Computed values

| Formula | Symmetry | Case | Functional | Result |
|---|---|---|---|---|
| BaAu2Ge2 | I4/mmm | - | r2SCAN | resistivity times mean free path along worst axis 15.8 ×10⁻¹⁶ Ω m² |
| Ga2AlSb3 | I-4m2 | Mg on Al's site, in the growth that favours it most | r2SCAN+rVV10 with HSE06 band edges | formation energy with Fermi level at valence band top (charge 0) 0.89 eV; formation energy with Fermi level at valence band top (charge -1) 0.90 eV |